DFT results

| Compound | Space group | Method | Remark | Result | expt. |
|---|---|---|---|---|---|
| Co₂Ir₃ | R3̄m, No. 166 | DFT-r2SCAN | - | D_calc 17.63 g cm⁻³; E_hull (compound itself excluded from the hull) 39 meV atom⁻¹; cohesive energy per atom 6.13 eV atom⁻¹; electronic DOS g(EF) 0.99 per eV per atom | - |
| AgZnGaS₃ | I4̄2d, No. 122 | DFT-r2SCAN | - | D_calc 4.51 g cm⁻³; E_hull (compound itself excluded from the hull) 17 meV atom⁻¹; cohesive energy per atom 3.41 eV atom⁻¹ | - |
| iridium(III) oxide | Imma, No. 74 | DFT-r2SCAN | - | D_calc 12.84 g cm⁻³; E_hull (compound itself excluded from the hull) 391 meV atom⁻¹; cohesive energy per atom 5.02 eV atom⁻¹; electronic DOS g(EF) 0.46 per eV per atom | - |
| C₁₄H₁₂N₂Se₄ | P1̄, No. 2 | r2SCAN+D3(BJ) | - | D_calc 2.496 g cm⁻³; mean nearest-neighbour (NN) spacing 1.214 angstrom; length of lattice vector a 3.176 angstrom; lattice parameter b 9.329 angstrom; c lattice constant 12.60 angstrom; average distance from the Se site to the atoms in its nearest-neighbour shell 1.871 angstrom | - |
| H | I4/mmm | HSE06+D3 | - | D_calc 0.159 g cm⁻³ | H2 (solid, P63/mmc): density = 86.48 kg/m³ (13.803 K, para-hydrogen, at triple point) |
| LiY₂NCl₂ | P6₃/mmc, No. 194 | DFT-PBEsol | - | D_calc 4.27 g cm⁻³; E_hull (compound itself excluded from the hull) 74 meV atom⁻¹; electronic DOS g(EF) 0.23 per eV per atom | - |
| Hf₃N₂ | P6₃mc, No. 186 | r2SCAN+rVV10 | - | D_calc 13.61 g cm⁻³; E_hull (compound itself excluded from the hull) 45 meV atom⁻¹; cohesive energy per atom 7.56 eV atom⁻¹; electronic DOS g(EF) 0.34 per eV per atom | - |
| Mo₄GaAlB₄ | P2/c, No. 13 | DFT-r2SCAN | - | D_calc 7.87 g cm⁻³; E_hull (compound itself excluded from the hull) 23 meV atom⁻¹; cohesive energy per atom 5.80 eV atom⁻¹; electronic DOS g(EF) 0.24 per eV per atom | - |
| magnesium molybdate | I4₁/amd, No. 141 | DFT-r2SCAN | - | D_calc 4.08 g cm⁻³ | - |
| Mn3Sb(PO4)6 | R3 | r2SCAN+U | - | D_calc 3.44 g cm⁻³ | - |
| Rh2MnAl | Fm-3m | DFT-r2SCAN | - | D_calc 8.79 g cm⁻³; cohesive energy per atom 5.26 eV atom⁻¹; electronic DOS g(EF) 0.465 per eV per atom | - |
| WFe₂ | I4/mmm, No. 139 | DFT-r2SCAN | - | D_calc 12.71 g cm⁻³; E_hull (compound itself excluded from the hull) 123 meV atom⁻¹; cohesive energy per atom 5.64 eV atom⁻¹; electronic DOS g(EF) 0.51 per eV per atom | - |
| amorphous Zr54Ta46 | - | DFT-r2SCAN | a learned potential made the glass | material density 10.466 g cm⁻³; mean coordination 12.46; mean bond length 3.107 angstrom; energy of formation ΔEf 0.183 eV atom⁻¹ | - |
| Y2RuO5 | Pnma | DFT-r2SCAN | - | D_calc 5.76 g cm⁻³; E_hull (compound itself excluded from the hull) 115 meV atom⁻¹; cohesive energy per atom 6.39 eV atom⁻¹ | - |
| Sc₃OsC₄ | Immm, No. 71 | DFT-r2SCAN | - | D_calc 6.72 g cm⁻³; E_hull (compound itself excluded from the hull) 1 meV atom⁻¹; cohesive energy per atom 6.87 eV atom⁻¹; electronic DOS g(EF) 0.28 per eV per atom | - |
| Lu₃BC₃ | Cmcm, No. 63 | r2SCAN+rVV10 | - | D_calc 9.92 g cm⁻³; E_hull (compound itself excluded from the hull) -40 meV atom⁻¹; cohesive energy per atom 6.84 eV atom⁻¹; electronic DOS g(EF) 0.11 per eV per atom | - |
| GaAlO₃ | R3m, No. 160 | DFT-r2SCAN | - | D_calc 5.06 g cm⁻³; cohesive energy per atom 5.64 eV atom⁻¹ | - |
| ScZrAl₆ | Fm3̄m, No. 225 | DFT-r2SCAN | - | D_calc 3.63 g cm⁻³; E_hull (compound itself excluded from the hull) 5 meV atom⁻¹; cohesive energy per atom 4.41 eV atom⁻¹; electronic DOS g(EF) 0.28 per eV per atom | - |
| Ho₄GaSe₃ | I4/mmm, No. 139 | r2SCAN+rVV10 | - | D_calc 8.55 g cm⁻³; E_hull (compound itself excluded from the hull) -7 meV atom⁻¹; electronic DOS g(EF) 0.22 per eV per atom | - |
| NaZn₂GaTe₄ | I4̄2m, No. 121 | r2SCAN+rVV10 | - | D_calc 4.96 g cm⁻³; E_hull (compound itself excluded from the hull) 59 meV atom⁻¹; cohesive energy per atom 2.75 eV atom⁻¹ | - |
| AgCdInS₃ | I4̄2d, No. 122 | DFT-r2SCAN | - | D_calc 4.81 g cm⁻³; E_hull (compound itself excluded from the hull) 3 meV atom⁻¹; cohesive energy per atom 3.17 eV atom⁻¹ | - |
| scandium carbodiimide | R3̄c, No. 167 | DFT-r2SCAN | - | D_calc 2.35 g cm⁻³; E_hull (compound itself excluded from the hull) -66 meV atom⁻¹; cohesive energy per atom 6.29 eV atom⁻¹ | - |
| Mo₃OsPt₂ | Pmma, No. 51 | DFT-r2SCAN | - | D_calc 16.00 g cm⁻³; E_hull (compound itself excluded from the hull) -27 meV atom⁻¹; cohesive energy per atom 6.30 eV atom⁻¹; electronic DOS g(EF) 0.56 per eV per atom | - |
| MnSc2HfSe6 | P-1 | r2SCAN+rVV10 | - | D_calc 5.63 g cm⁻³; E_hull (compound itself excluded from the hull) 17 meV atom⁻¹; cohesive energy per atom 5.10 eV atom⁻¹ | - |